Computed values

At the r²SCAN level, Ga$_{12}$PtSc$_4$ in Im$\bar{3}$m, No. 229 shows a formation energy relative to the convex hull of 14 meV/atom, a cohesive energy (E$_{coh}$) of 3.87 eV atom⁻¹, a DOS at the Fermi level of 0.19 per eV per atom, a band value of the electronic specific heat coefficient of 7.8 mJ/(mol K²), a ρ$_{calc}$ of 6.95 g/cm^3 and a formation enthalpy with spin-orbit coupling of -0.577 eV atom⁻¹.

At the r²SCAN level, Al$_2$AgIr$_2$MnTi$_2$ in P$\bar{4}$m2, No. 115 shows a formation energy relative to the convex hull of 63 meV/atom, a cohesive energy (E$_{coh}$) of 5.28 eV atom⁻¹, a DOS at the Fermi level of 0.28 per eV per atom, a band value of the electronic specific heat coefficient of 5.20 mJ/(mol K²), a ρ$_{calc}$ of 10.19 g/cm^3 and a formation enthalpy with spin-orbit coupling of -0.666 eV atom⁻¹.

At the r²SCAN level, AuPtY$_2$ in Pmc2$_1$, No. 26 shows a formation energy relative to the convex hull of 0.0 meV/atom, a cohesive energy (E$_{coh}$) of 5.49 eV atom⁻¹, a DOS at the Fermi level of 0.56 per eV per atom, a band value of the electronic specific heat coefficient of 5.28 mJ/(mol K²), a ρ$_{calc}$ of 10.32 g/cm^3 and a formation enthalpy with spin-orbit coupling of -1.160 eV atom⁻¹.

According to PBEsol+DMFT, BaZrCo2 in P4/mmm has a Sommerfeld coefficient γ of 20.596 mJ/(mol K²).

According to PBEsol+DMFT, AgPdSn in F-43m has a Sommerfeld coefficient γ of 2.985 mJ/(mol K²).

According to r²SCAN, RuPuSb in P$\bar{6}$2m, No. 189 has a formation energy relative to the convex hull of 86 meV/atom, a cohesive energy (E$_{coh}$) of 4.62 eV atom⁻¹, a DOS at the Fermi level of 0.83 per eV per atom, a band value of the electronic specific heat coefficient of 5.85 mJ/(mol K²), a ρ$_{calc}$ of 12.2 g/cm^3 and a formation enthalpy with spin-orbit coupling of -0.615 eV atom⁻¹.

According to r²SCAN, SnPt$_2$Y in P6$_3$/mmc, No. 194 has a C$_V$ at 50 K of 46.0 J/(mol K), a C$_V$ at 100 K of 78.4 J/(mol K), a C$_V$ at 200 K of 93.6 J/(mol K), a C$_V$ at 298 K of 96.8 J/(mol K), a C$_V$ at 600 K of 99.2 J/(mol K) and a C$_V$ at 1000 K of 99.6 J/(mol K).

According to PET-OMAD-S (machine-learned potential), ordered GaP$_{0.4}$As$_{0.4}$Sb$_{0.2}$ in I$\bar{4}$m2, No. 119 has a lowest optical-branch frequency at the BZ center (negative for an imaginary mode) of 51.93 1/cm, an α$_V$/3 (300 K) of 5.802 ppm/K, an average Grüneisen parameter at room temperature of 0.680, a C$_p$(300 K) of 46.06 J/(mol K) and a standard entropy at 298.15 K of 65.92 J/(mol K).